When Hf₄TiN₅ in I4/m, #87 is calculated with r2SCAN, the 16 component of the elastic stiffness tensor in Voigt notation is 43.6 GPa.
When Pd3Pt7 in C2/m is calculated with r2SCAN, the 11 component of the elastic stiffness tensor in Voigt notation is 326 GPa, the 12 component of the elastic stiffness tensor in Voigt notation is 211 GPa, the 13 component of the elastic stiffness tensor in Voigt notation is 183 GPa, the 22 component of the elastic stiffness tensor in Voigt notation is 296 GPa, the 23 component of the elastic stiffness tensor in Voigt notation is 214 GPa and the 33 component of the elastic stiffness tensor in Voigt notation is 323 GPa.
When Ca₃RhC₄ in C2/m, #12 is calculated with r2SCAN, the 46 component of the elastic stiffness tensor in Voigt notation is 6.9 GPa.
When Sr₄Te₃Se in P2/c, #13 is calculated with r2SCAN+rVV10, the 44 component of the elastic stiffness tensor in Voigt notation is 32.9 GPa, the 55 component of the elastic stiffness tensor in Voigt notation is 33.0 GPa, the 66 component of the elastic stiffness tensor in Voigt notation is 25.3 GPa, the 15 component of the elastic stiffness tensor in Voigt notation is -10.9 GPa, the 25 component of the elastic stiffness tensor in Voigt notation is 10.8 GPa and the 35 component of the elastic stiffness tensor in Voigt notation is 0.0 GPa.
When Mg2FeWO6 in P21/c is calculated with r2SCAN+U, the 46 component of the elastic stiffness tensor in Voigt notation is 5.0 GPa.
We ran r2SCAN+rVV10 on C4H3O2N2I in P21 and found that its 11 component of the elastic stiffness tensor in Voigt notation is 31.7 GPa, its 12 component of the elastic stiffness tensor in Voigt notation is 21.7 GPa, its 13 component of the elastic stiffness tensor in Voigt notation is 6.5 GPa, its 22 component of the elastic stiffness tensor in Voigt notation is 26.4 GPa, its 23 component of the elastic stiffness tensor in Voigt notation is 10.0 GPa and its 33 component of the elastic stiffness tensor in Voigt notation is 19.2 GPa.
We ran r2SCAN+U on ZnCrSF₅ in P1, #1 and found that its 24 component of the elastic stiffness tensor in Voigt notation is 2.4 GPa, its 25 component of the elastic stiffness tensor in Voigt notation is 7.8 GPa, its 26 component of the elastic stiffness tensor in Voigt notation is -2.2 GPa, its 34 component of the elastic stiffness tensor in Voigt notation is 14.3 GPa, its 35 component of the elastic stiffness tensor in Voigt notation is 13.1 GPa and its 36 component of the elastic stiffness tensor in Voigt notation is 4.2 GPa.
When Ba3Ca2Si2N6 in C2/c is calculated with r2SCAN, the 44 component of the elastic stiffness tensor in Voigt notation is 38.2 GPa, the 55 component of the elastic stiffness tensor in Voigt notation is 31.3 GPa, the 66 component of the elastic stiffness tensor in Voigt notation is 38.9 GPa, the 15 component of the elastic stiffness tensor in Voigt notation is 2.8 GPa, the 25 component of the elastic stiffness tensor in Voigt notation is -9.2 GPa and the 35 component of the elastic stiffness tensor in Voigt notation is 5.8 GPa.
When Ca₂AlMoO₆ in P2₁/c, #14 is calculated with r2SCAN+U, the 11 component of the elastic stiffness tensor in Voigt notation is 307 GPa, the 12 component of the elastic stiffness tensor in Voigt notation is 135 GPa, the 13 component of the elastic stiffness tensor in Voigt notation is 120 GPa, the 22 component of the elastic stiffness tensor in Voigt notation is 302 GPa, the 23 component of the elastic stiffness tensor in Voigt notation is 126 GPa and the 33 component of the elastic stiffness tensor in Voigt notation is 324 GPa.
We ran r2SCAN+rVV10 on Ba₂FeSbSe₅ in Pnma, #62 and found that its 44 component of the elastic stiffness tensor in Voigt notation is 28.3 GPa, its 55 component of the elastic stiffness tensor in Voigt notation is 15.2 GPa and its 66 component of the elastic stiffness tensor in Voigt notation is 14.7 GPa.
We ran r2SCAN+rVV10 on Tb₇FeI₁₂ in R3̄, #148 and found that its 15 component of the elastic stiffness tensor in Voigt notation is -0.6 GPa.
We ran r2SCAN on Ag₂CuRhF₆ in P2₁/c, #14 and found that its 46 component of the elastic stiffness tensor in Voigt notation is -0.1 GPa.